DFT results

Within r2SCAN, Y3ThP4 (space group #221) is found to have a total magnetic moment per formula unit of 0.00 μB.
Ti2V3S4Se6 (space group #156) was studied in rVV10 (remark: another spin order may be lower), where its total magnetic moment per formula unit equals 2.81 μB.